First-principles data

GaInO<sub>2</sub> (R-3m, no. 166)
functional: PBEsol
elastic constant C<sub>44</sub>: 47.55 GPa
isotropic Poisson ratio (VRH): 0.280
polycrystalline longitudinal sound velocity: 5.870 km/s
transverse acoustic velocity v<sub>T</sub> in polycrystalline form: 3.244 km/s
Debye characteristic temperature from elastic data: 461.5 K

MgO2 (I4/mcm)
functional: r2SCAN+rVV10
density ρ: 3.65 g/cm3
decomposition energy (negative if stable): 321 meV per atom
cohesive energy E<sub>c</sub>: 4.22 eV atom⁻¹
experiment: MgO2 (Pa-3): density 3.3 g/cm³, cohesive energy 303.6 kcal/mol (single crystal, atomization enthalpy at 298.15 K)

Na<sub>3</sub>HSe<sub>2</sub> (R3c, no. 161)
functional: HSE06
theoretical band gap: 2.87 eV

WNbS<sub>2</sub>Se<sub>2</sub> (P-6m2, no. 187), uniaxial ε_[0001] = +3%, ε<sub>⊥</sub> = 0
functional: PBE+D3(BJ)
DOS near E<sub>F</sub> (about ±0.2 eV): 0.482 states/eV per atom
strain-induced change in total energy: 2.682 meV per atom
σ (uniaxial, tension positive): 1.572 GPa